{"formula": "MgAg2Sc", "sg": "Fm-3m", "xc": "DFT-LDA", "conventional cell volume [Å³]": 282.7, "number of atoms in the cell": 16}
{"formula": "GaAl2N3", "sg": "C222", "xc": "r2SCAN meta-GGA", "conventional cell volume [Å³]": 257.7, "number of atoms in the cell": 24}
{"formula": "Ca2MgTl4Al2", "sg": "C2/m", "xc": "r2SCAN+rVV10", "conventional cell volume [Å³]": 449.7, "number of atoms in the cell": 18}
{"formula": "TaSn2", "sg": "Fddd", "xc": "DFT-LDA", "conventional cell volume [Å³]": 1038, "number of formula units Z": 16}
{"formula": "GeCl3", "sg": "R-3c", "xc": "r2SCAN+rVV10", "conventional cell volume (hexagonal axes) [Å³]": 559.7, "number of formula units Z": 6}
{"formula": "IrCu", "sg": "P4/mmm", "xc": "PW91", "conventional cell volume [Å³]": 26.94, "number of formula units Z": 1, "volume per atom [Å³]": 13.47}
{"formula": "NbWO5", "sg": "I4mm", "xc": "GGA-PBEsol", "conventional cell volume (Z = 2) [Å³]": 257.5, "volume per atom [Å³]": 18.39}
{"formula": "SnSi5", "sg": "P3m1", "xc": "GFN1-xTB (tight binding)", "conventional cell volume (Z = 1) [Å³]": 140.3}